Formula  Space group  System  Method  Remark  Result
chromium arsenate  Imma  -  r2SCAN+U  -  K0 103 GPa
Ta6RaO16  Amm2  -  HSE  -  calculated smallest direct band-gap energy Eg,dir 4.41 eV; calculated E_gap with SO coupling 3.65 eV; calculated direct band gap with SOC 4.39 eV
scandium vanadate  Cmcm  -  r²SCAN  -  elastic tensor component C44 58.0 GPa; elastic tensor component C55 60.9 GPa; elastic tensor component C66 37.3 GPa
LaY2Ag2  Cmcm  -  r²SCAN  -  ε″ (interband, 3 eV) 8.2; ε″ (interband, 5 eV) 5.0
CaGeO3 wollastonite  P-1  La on Ca's site, site 2i at 0.26 0.43 0.71, in the growth that favours it most  r2SCAN with HSE06 band edges  -  defect formation energy ΔHD,q (q = +1, EF = EV) -3.32 eV; defect formation energy ΔHD,q (q = -1, EF = EV) 6.07 eV
CrLaSrO4  I4mm  -  r2SCAN+U  -  bulk/shear modulus ratio 1.75; compressional wave velocity 6.70 km/s; transverse sound velocity 3.82 km/s; average elastic wave velocity vm 4.24 km/s; Debye temp. 533 K; minimal lattice thermal conductivity (k_min) 1.4 W/m-K
Zn4SbP3Cl4  Cm  -  GAM  doubtful  average high-frequency dielectric constant 5.149; polarization-averaged long-wavelength refractive index 2.269
PuSr2NaTe4  P2/m  -  r2SCAN+rVV10  -  maximum sphere-projected spin moment 4.98 Bohr magnetons
lead(II) oxide  Fm-3m  cell parameters taken from BaO  PET-OMAD-S (machine-learned potential)  -  Hill-averaged shear modulus GH 16.04 GPa; aggregate Young's modulus Y (VRH) 41.03 GPa; c11 41.57 GPa; c12 25.67 GPa; c44 25.58 GPa; Poisson's ratio νH in the Hill approximation 0.279
Pd10Mn  C2/m  (001)-oriented surface, 11.8-Å-thick slab  PET-OMat-S (machine-learned potential)  -  surface energy 1.60 J m⁻²
Pt5BaGe2  Immm  (100)-oriented surface  r²SCAN  -  surface energy 0.97 J m⁻²
rhombohedral B13C2  -  at 300 kelvin  r²SCAN  -  median MFP of heat-carrying phonons 210 nm; median vg of heat-carrying phonons 8.1 km/s; median relaxation time of heat-carrying phonons 25 ps